First-principles data

[r2SCAN meta-GGA] VWN₃ (Pca2₁): ΔE_f = -0.72 eV per atom
[r2SCAN+rVV10] RbNaPH (P3m1): ΔE_f = -0.43 eV per atom
[DFT (PBEsol)] LiAg2Al3Te6 (P31m): ΔE_f = -0.33 eV per atom
[r2SCAN+U] NH₄NiGa₂(PO₄)₃·2H₂O (C2/c): ΔE_f = -1.76 eV per atom
[r2SCAN+rVV10] NaSrGe₂O₆ (Fm-3m): ΔE_f = -2.02 eV per atom
[r2SCAN+rVV10] Ni₃PtSe₈ (R-3m): ΔE_f = -0.33 eV per atom
[r2SCAN meta-GGA] Sc₂TaRu₃ (Cmmm): ΔE_f = -0.69 eV per atom
[HSE06 hybrid DFT] MgNb₂Ir₃ (P4/mmm): ΔE_f = -0.60 eV per atom
[HSEsol] Ga₂Se₅ (I4/m): ΔE_f = -0.46 eV per atom
[r2SCAN meta-GGA] CsRb₃Pt₂Sb₄ (Amm2): ΔE_f = -0.60 eV per atom
[DFT (PBEsol)] Y₂AgSn (Amm2): ΔE_f = -0.58 eV per atom
[rMS-RPBEl] Ti₂Ta₃Si₄ (P2₁/c) (remark: doubtful: it includes the strain energy of another functional's geometry): ΔE_f = -0.63 eV per atom
[r2SCAN meta-GGA] NiPt4Al (Cmmm): ΔE_f = -0.54 eV per atom
[r2SCAN+rVV10] BaPrCuS₃ (Cmcm): ΔE_f = -1.95 eV per atom
[r2SCAN meta-GGA] LiGa(SeO3)2 (I-42d): ΔE_f = -1.41 eV per atom
[HSE06 hybrid DFT] TiIr2Al (I4/mmm): ΔE_f = -1.20 eV per atom
[r2SCAN meta-GGA] Fe5CoGa2 (P-4m2): ΔE_f = -0.10 eV per atom
[HSE06 hybrid DFT] Y₂Ga₃N₅ (Imm2): ΔE_f = -0.86 eV per atom
[r2SCAN+rVV10] Sn₅Se₆ (C2/m): ΔE_f = -0.42 eV per atom
[r2SCAN+U] CuHgZnF₆ (C2/c): ΔE_f = -2.01 eV per atom
[r2SCAN meta-GGA] Fe10Si (C2/m): ΔE_f = -0.10 eV per atom
[rSCAN] Sc₂GaZr₃N₆ (C2/m) (remark: doubtful: it includes the strain energy of another functional's geometry): ΔE_f = -1.73 eV per atom
[r2SCAN meta-GGA] Cd3BeS4 (I-42m): ΔE_f = -0.88 eV per atom
[r2SCAN0] chalcopyrite CuGaS2 (I-42d): ΔE_f = -0.83 eV per atom
[r2SCAN meta-GGA] In₆MoO₁₂ (R-3): ΔE_f = -1.88 eV per atom
[r2SCAN meta-GGA] Ni₂Pd₈Cu (C2/m): ΔE_f = -0.02 eV per atom
[rev-vdW-DF2] SbAl₃As₄ (P3m1): ΔE_f = -0.22 eV per atom
[revTPSS] HfWSi (Ima2): ΔE_f = -0.52 eV per atom
[r2SCAN meta-GGA] La₂MnTaO₆ (P2₁/c): ΔE_f = -3.14 eV per atom
[DFT-LDA] RbGaBiH (P3m1): ΔE_f = -0.31 eV per atom
[PET-OMat-S (machine-learned potential)] Ti₂NbMn₃ (P4/mmm): ΔE_f = -0.25 eV per atom
[PET-OMat-S (machine-learned potential)] CaNiAgSi₂ (I-4m2): ΔE_f = -0.38 eV per atom